Sr4Se3S in R-3m / r²SCAN+rVV10 / √⟨u_c²⟩ of Sr at 298 K 0.094 angstrom / root-mean-square displacement of strontium perpendicular to the c axis at 298 K 0.093 angstrom / √⟨u_c²⟩ of Se at 298 K 0.093 angstrom / root-mean-square displacement of selenium perpendicular to the c axis at 298 K 0.093 angstrom / √⟨u_c²⟩ of S at 298 K 0.095 angstrom / root-mean-square displacement of sulfur perpendicular to the c axis at 298 K 0.094 angstrom
Ga1 In1 O3 in R-3 / r2SCAN / In-projected mean phonon frequency 177 cm-1 / Ga-projected mean phonon frequency 228 cm-1 / O-projected mean phonon frequency 453 cm-1